Within DFT (PBEsol), monoclinic Al4Co4NbTaTi2 in Cm (+3% (001) biaxial strain) is found to have an electronic density of states near the Fermi level (within about 0.4 eV) of 0.825 states/eV per atom, an elastic strain energy of 19.12 meV per atom and an average in-plane normal stress (+ tensile, − compressive) of 7.198 GPa.
H in an interstitial position in tetragonal GeHf3O8 in I-42m was studied in r²SCAN with HSE06 band edges (remark: further charges may be stable), where its E(1-/1+) - E_VBM equals 4.19 eV and its E_CBM - E(1-/1+) equals 2.19 eV.
AgTe2S4 in C2/m was studied in r²SCAN+rVV10, where its N(EF) with SOC equals 0.05 per eV per atom.
Within r²SCAN+U shifted to the HSE06 gap, triclinic BaDyFe4O7 in P1 is found to have a static index of refraction (electronic only) of 2.07, an optical permittivity ε_opt of 4.29, an optical constant n at 589 nm of 2.27, an optical anisotropy Δn in the long-wavelength limit of 0.087, a double refraction for 589 nm light of 0.366 and an energy at which direct absorption first reaches 1 per micrometre of 2.23 eV.
rhombohedral MgTe3Y2 in R-3c was studied in r²SCAN+rVV10, where its 4d orbital population per Y atom (occupied states) equals 2.2, its 5s orbital population per Te atom (occupied states) equals 1.7, its normalized first moment of the occupied Te 5s projected density of states about EF equals -12.59 eV, its 5p orbital population per Te atom (occupied states) equals 4.7 and its normalized first moment of the occupied Te 5p projected density of states about EF equals -4.23 eV.
monoclinic Au6Ba2PtZn in C2/m was studied in r2SCAN meta-GGA, where its absorptive part of the interband relative permittivity at 0.5 eV equals 48, its absorptive part of the interband relative permittivity at 0.75 eV equals 34, its absorptive part of the interband relative permittivity at 1 eV equals 26, its absorptive part of the interband relative permittivity at 1.25 eV equals 19, its absorptive part of the interband relative permittivity at 1.5 eV equals 15 and its absorptive part of the interband relative permittivity at 2 eV equals 13.
Within DFT (PBEsol), monoclinic AgAl2PdTa2 in C2/m (lattice parameters set to Ta2CuPdAl2 values) is found to have a lowest zone-center optical phonon frequency (negative if imaginary) of 71.06 cm^-1.
Cu-site Mg in monoclinic CuGaSe3Zn in Cm (in the growth environment that most promotes this defect) was studied in r²SCAN with HSE06 band edges, where its ΔEf(q = +1) with the Fermi energy at the VBM equals -0.21 eV and its ΔEf(q = 0) with the Fermi energy at the VBM equals 0.97 eV.
orthorhombic Co2Fe2Pt3 in Cmmm was studied in r²SCAN+SOC, where its spin-only saturation magnetization μ₀M_s equals 1.43 T.
Electrons in Ba3SiO in Pnma was studied in HSE06+SOC, where its maximum PF/τ at 300 K equals 4.6 ×10¹⁰ W/(m K² s), its maximum PF/τ at 600 K equals 15 ×10¹⁰ W/(m K² s) and its maximum PF/τ at 900 K equals 27 ×10¹⁰ W/(m K² s).
Within r2SCAN meta-GGA, Mg2SeS in P-4m2 (1 + 1 superlattice) is found to have an atomic volume of 24.3 Å³ per atom.
Ba4CuIr2O9 in P1 was studied in r²SCAN+U, where its spin splitting between the valence band edges equals 0.01 eV and its opposite-spin conduction band edge above the CBM equals 0.01 eV.
Within r²SCAN+rVV10 with HSE06 band edges, interstitial Zn in wurtzite ZnTe in P63mc is found to have a zero-phonon line for electron capture in charge state +1 of 1.34 eV, a Franck-Condon shift dFC for capture of an electron by a center of charge +1 of 0.17 eV, an average phonon energy ⟨ħω⟩ for electron trapping at a defect of charge +1 of 17 meV, a lower-bound Huang-Rhys factor for capture of an electron by the defect with charge +1 of 10.0, a classical activation energy for non-radiative electron capture by a centre of charge +1 of 2.07 eV and a free-to-bound emission peak (radiative electron capture, initial q = +1) of 1.17 eV.
tetragonal Cd2InNaTe4 in I-42m was studied in PBEsol, with the gap widened to HSE06's, where its optical dielectric constant ε∞ with the gap opened to match HSE06 equals 6.5 and its static dielectric constant with the band gap corrected to the HSE06 value equals 9.5.
Sr2Au2InAg in P1 was studied in AM05, where its atomic volume equals 24.9 Å³ per atom.
YPo in Fm-3m was studied in r²SCAN+rVV10, where its reflectance at 450 nm equals 20 %, its reflectance at 550 nm equals 14 %, its reflectance at 633 nm equals 36 % and its reflectance at 650 nm equals 39 %.
rhombohedral AuLa3Pd2 in R-3c was studied in r2SCAN meta-GGA, where its Pd NQCC (absolute value) equals 131 MHz and its highest-frequency Pd NQR line equals 39.3 MHz.
Within r²SCAN+SOC, electrons as charge carriers in tetragonal B2Nb3Ru5 in P4/mbm (remark: The undoped crystal's own electrons and holes change the coefficient by 10 μV/K or more up to 10²¹ per cm³ at 300 K, up to 10²¹ at 600 K and up to 10²¹ at 900 K, and the second set's often at heavier doping and lower temperature too. Those values, of which some even have their sign reversed, hang on the overlap, and on giving electrons and holes the same relaxation time. r2SCAN can close a real gap) is found to have a thermoelectric power at 600 K and a carrier density of 1e+18 cm⁻³ of 8 uV/K, a thermoelectric power at 600 K and a carrier density of 1e+19 cm⁻³ of 8 uV/K, a thermoelectric power at 600 K and a carrier density of 1e+20 cm⁻³ of 7 uV/K and a thermoelectric power at 600 K and a carrier density of 1e+21 cm⁻³ of 3 uV/K.
Within DFT (PBEsol), rhombohedral AcBiCd2O6 in R3 (R3 atomic arrangement with 62% mixed pairs) is found to have an atomic volume of 14.8 Å³ per atom.
monoclinic AsBi2PSr6 in P2_1/c was studied in r²SCAN+rVV10, where its avg. Bader charge (Sr) equals 1.39 e, its avg. Bader charge (Bi) equals -2.06 e, its avg. Bader charge (As) equals -2.10 e and its avg. Bader charge (P) equals -2.13 e.
Within r2SCAN meta-GGA, A15 GeNb3 is found to have a ΔEf of -0.33 eV per atom.
trigonal Ga8S3Se4Te in P3m1 was studied in PET-OMAD-S+D3(BJ) (machine-learned potential), where its VRH shear modulus G equals 19.70 GPa, its E_VRH equals 50.03 GPa, its elastic constant C11 equals 95.19 GPa, its elastic constant C12 equals 30.00 GPa, its elastic constant C13 equals 17.75 GPa and its elastic constant C33 equals 39.37 GPa.
Y2AgZn2 in C2/m was studied in r2SCAN meta-GGA, where its small-sphere absorption in water over the 400–700 nm range equals 27 μm²/μm³ and its small-sphere absorption in water over the 700–1350 nm range equals 5.2 μm²/μm³.
tetragonal As2Si2TaV in P4mm (+3.6% (110) biaxial strain) was studied in r2SCAN meta-GGA, where its ε⊥ (normal to the (110) plane) equals -1.171 %.
Within r2SCAN meta-GGA, orthorhombic Hf6NbZn5 in Immm is found to have a computed electronic band gap Eg with SOC included of 0.00 eV.
Within B3LYP, orthorhombic C2HfSi in Pmc2_1 (-2.4% (001) biaxial strain) is found to have a computed minimum direct band gap of 1.374 eV.
Within HSE06 hybrid DFT, EuSn3I8 in R-3m is found to have a computed E_gap of 2.15 eV.
O-site F in tetragonal BaLa2O7Sc2 in P4_2/mnm (8j site at (0.3, 0.3, 0.29), most favorable growth conditions for the defect) was studied in r²SCAN with HSE06 band edges (remark: further charges may be stable), where its ΔEf(q = +1) with the Fermi energy at the VBM equals -3.74 eV and its ΔEf(q = -1) with the Fermi energy at the VBM equals 5.76 eV.
Within HISS, tetragonal Mg3Ni4Ti (110) in P4/mmm (10.5 Å thick layer) is found to have an electronic density of states near the Fermi level (within about 0.2 eV) of 0.412 states/eV per atom.
Within r2SCAN meta-GGA, delafossite CuO2Y in R-3m is found to have a B0 of 128 GPa.
A two-dimensional (2D) nanosheet of monoclinic GeSe2Sn in P2_1/c (thickness of 2 layers) was studied in TM, where its computed E_gap equals 1.18 eV.
Within DFT-LDA, tetragonal B2GaInN4 in I-42m is found to have a one-third of the trace of the high-frequency dielectric tensor of 6.236, a mean long-wavelength refractive index of 2.497 and a double refraction (ne − no) of 0.109.